Within PET-OMat-S (machine-learned potential), Pd₂Mg [Pnma] is found to have a unit cell volume of 189.2 Å³ and a number of atoms in the cell of 12.
BiNiLa [F4̄3m] was studied in PET-OMat-S (machine-learned potential), where its unit cell volume equals 305.5 Å³ and its number of atoms in the cell equals 12.
SnSiO₄ [Pnc2] was studied in DFT (r2SCAN), where its volume of the unit cell equals 117.5 Å³ and its number of formula units Z equals 2.
V₂SiGe [Pmmm] was studied in DFT (r2SCAN), where its unit cell volume equals 53.86 Å³ and its number of formula units Z equals 1.
Cs2TlCrSe3 [C2/m] was studied in DFT (PBE), where its unit cell volume (Z = 4) equals 1215 Å³.
Within r²SCAN+rVV10, GaInTl₂Br₆ [R3̄] is found to have a conventional cell volume (hexagonal axes) of 982.8 Å³, a number of formula units Z of 3 and a volume per atom of 32.76 Å³.
Y6ScGaN8 [P2/m] was studied in r²SCAN-L, where its unit-cell volume (16 atoms) equals 217.4 Å³.
Bi₄O₇ [P1̄] was studied in SevenNet-l3i5 (machine-learned potential), where its cell volume (22 atoms) equals 352.3 Å³ and its volume per atom equals 16.01 Å³.
Sn₂LiS₄ [C2/m] was studied in DFT (r2SCAN), where its unit cell volume equals 306.5 Å³ and its number of formula units Z equals 2.
Within DFT (PBE), Ni₄YBa₂O₈ [Cmmm] is found to have a cell volume V (Z = 2) of 400.3 Å³ and a volume per atom of 13.34 Å³.
Np3Pt2Ga9 [Immm] was studied in DFT (r2SCAN), where its unit cell volume (28 atoms) equals 527.2 Å³.
Nb₇Ni₃O₂₀ [Amm2] was studied in DFT (r2SCAN), where its volume of the unit cell equals 1362 Å³ and its number of formula units Z equals 4.